DFT results

- monoclinic sodium gadolinium indium bromide NaGdIn2Br6 in C2, #5: r²SCAN+rVV10 convex hull distance ΔE_hull 66 meV/atom, atomisation energy per atom 3.41 eV per atom, calculated density 4.12 g cm⁻³
- Nb3W5 in Im-3m, -1.2% biaxial strain in the (001) plane: DFT (r2SCAN) calculated E_gap 0.00 eV
- orthorhombic NiPd5Al2 intermetallic in Pbam, #55: DFT (r2SCAN) magnetization 0.12 T, spin polarisation P(E_F) -55 %
- FeAsO4 in P-1, at 600 K: r²SCAN+U median v_g (heat carriers, lowest-κ direction) 1.7 km s⁻¹, median τ of heat-carrying phonons along the direction of lowest κ 5.6 ps
- triclinic RbZn2(HPO4)(PO4) in P-1, #2, vacant O site (Va_O), 2i Wyckoff site with reduced coordinates (0.15, 0.61, 0.88): hybrid DFT (HSE06) (remark: further charges may be stable; From another starting structure this defect rearranged the whole cell, so a lower form exists, its energies are upper limits, and its levels may be wrong) E(0/2+) - E_VBM 2.44 eV, E_CBM - E(0/2+) 3.52 eV
- monoclinic Hf8C2N3 in C2/m, #12: DFT (r2SCAN) N(E_F) including spin-orbit coupling 0.38 per eV per atom, E_coh (SOC) 7.19 eV per atom
- rhombohedral strontium palladium oxide SrPd4O8 in R-3m, #166: DFT (r2SCAN) pressure derivative of the band gap -22.7 meV/GPa, calculated band-gap deformation potential dE_g/d ln V 1.75 eV, calculated hydrostatic deformation potential of the lowest direct gap (dE/d ln V) 1.62 eV, log-log slope of magnetic moment versus volume 0.06, hydrostatic bulk modulus 77.2 GPa
- monoclinic CaGe2Br6 in C2/m, #12: r²SCAN+rVV10 convex hull distance ΔE_hull 12 meV/atom, atomisation energy per atom 3.27 eV per atom, calculated density 4.07 g cm⁻³
- tetragonal Na2BaGeTe4 in I-42m, #121: hybrid DFT (HSE06) calculated E_gap 0.84 eV
- cubic La4Rh3 intermetallic in I-43d, #220: DFT (r2SCAN) reflection dip wavelength λ_dip 410 nm, reflectance R(λ_dip) 51 %
- C5H6N6S4 in P-1: r²SCAN+rVV10 shear modulus μ 7.3 GPa, E-modulus 18.9 GPa, Poisson ratio (ν) 0.30, calculated density 1.88 g cm⁻³, hydrostatic bulk modulus 14.4 GPa, Ranganathan–Ostoja-Starzewski anisotropy index 3.2
- orthorhombic LaNi2Ga3 intermetallic in Cmcm, #63: DFT (r2SCAN) 44 component of the elastic stiffness tensor in Voigt notation 60.3 GPa, 55 component of the elastic stiffness tensor in Voigt notation 57.3 GPa, 66 component of the elastic stiffness tensor in Voigt notation 52.5 GPa
- rocksalt SrTe in Fm-3m, #225: r²SCAN+rVV10 net magnetic moment μ 0.00 μB per atom
- Ti4O5 in I4/m: r²SCAN+U specific heat capacity at room temperature 0.647 J/(g K)
- In2Ga2AsP3 in C2: hybrid DFT (HSE06) enthalpy of formation -0.41 eV per atom
- tetragonal TiRhAg2 intermetallic in I4/mmm, #139: DFT (r2SCAN) (remark: doubtful) lowest ω_opt(Γ) (< 0 if imaginary) 42.85 cm⁻¹
- rhombohedral Ni3TiSb2(PO4)6 in R3, #146: r²SCAN+U 15 component of the elastic stiffness tensor in Voigt notation 3.7 GPa
- triclinic Na6Cu9(PO4)8 in P-1, #2: r²SCAN+U incompressibility 69 GPa
- RbZn(SO4)Cl in P21/c: DFT (r2SCAN) principal component of the electric field gradient at the rubidium site 2.24 ×10²¹ V/m², Rb-site field-gradient asymmetry parameter 0.82, modulus of the rubidium nuclear quadrupole coupling e²Qq/h 7.24 MHz, frequency of the uppermost Rb NQR line 4.00 MHz, principal component of the electric field gradient at the zinc site -2.97 ×10²¹ V/m², Zn-site field-gradient asymmetry parameter 0.16
- Cu3Al in P63/mmc: DFT (r2SCAN) incompressibility 152 GPa
- ilmenite-type LiNbO3 in R-3, #148, N replacing O (N_O): r²SCAN with HSE06 band edges (remark: further charges may be stable) unpaired electron number in the q = +3 state 2, unpaired electron number in the q = -1 state 0.00
- EuGa2Se2S2 in Cccm: hybrid DFT (HSE06) calculated lowest direct bandgap 2.13 eV
- rhombohedral tungsten telluride WTe2 in R3m, #160: r²SCAN+rVV10 and r²SCAN (remark: signs depend on the cell's orientation) piezo coefficient d15 1.3 pC/N, piezo coefficient d22 -3.8 pC/N, piezo coefficient d31 -0.2 pC/N, piezo coefficient d33 2.7 pC/N
- Ga3AlBSb5 in R3m: N12 density of states within about 0.2 eV of the Fermi energy 0.037 states/eV per atom
- tetragonal barium yttrium boride Ba3YB24 in P4/mmm, #123: DFT (r2SCAN) volume-specific absorption cross-section σ_abs/V of a small sphere in H₂O (400–700 nm) 4.5 μm²/μm³, volume-specific absorption cross-section σ_abs/V of a small sphere in H₂O (700–1350 nm) 10 μm²/μm³
- (100)-oriented tetragonal calcium scandium selenide CaScSe2 surface in P4/nmm, #129, t_film = 6.0 Å: DFT (r2SCAN) work function Φ 2.87 eV
- bilayer CdI2O6: r²SCAN+rVV10 work of separation W_sep 0.897 J/m2, k_s 42.9 GPa/nm, gap between the layers' outermost nuclei 1.386 Å
- tetragonal SrMgAsH in P4/nmm, #129: DFT (r2SCAN) principal component of the electric field gradient at the strontium site 3.35 ×10²¹ V/m², Sr-site field-gradient asymmetry parameter 0.00, modulus of the strontium nuclear quadrupole coupling e²Qq/h 24.7 MHz, frequency of the uppermost Sr NQR line 4.12 MHz, principal component of the electric field gradient at the magnesium site 0.21 ×10²¹ V/m², Mg-site field-gradient asymmetry parameter 0.00
- hexagonal TaNiZn intermetallic in P-62m, #189: DFT (r2SCAN) plasma energy 3.81 eV, root-mean-square Fermi velocity 4.14 ×10⁵ m/s, ρ_0λ product 14.5 ×10⁻¹⁶ Ω m², ħω_p,min 1.74 eV, Drude plasma energy (maximum over directions) 6.13 eV, product of resistivity and electron mean free path along the most favourable axis 5.92 ×10⁻¹⁶ Ω m²
- orthorhombic strontium aluminum antimonide Sr3AlSb3 in Cmce, #64, Al-on-Sb antisite (Al_Sb), at (0, 0.21, 0.39), Wyckoff 8f: r²SCAN+rVV10 with HSE06 band edges unpaired electron number in the q = +1 state 1, unpaired electron number in the q = 0 state 0.00, unpaired electron number in the q = -1 state 1
- rhombohedral NaRu(CO3)2 in R-3, #148: r²SCAN shifted to the HSE06 gap zero-frequency electronic refractive index 1.92, ε_∞ 3.68, refractive index at 589 nm 2.01, optical anisotropy Δn in the long-wavelength limit 0.372, Δn at 589 nm 0.480, direct optical absorption onset E_onset at 1 μm⁻¹ 2.56 eV
- monoclinic Rb2Se2O7 in C2/c, #15: DFT (r2SCAN) maximum phonon frequency 986 cm⁻¹, highest long-wavelength LO phonon frequency ω_LO 986 cm⁻¹, centroid of the phonon DOS 341 cm⁻¹, Debye temperature Θ_D based on the mean phonon frequency ⟨ω⟩ 654 K, largest gap in the phonon spectrum 210 cm⁻¹, vibrational zero-point energy 63.4 meV/atom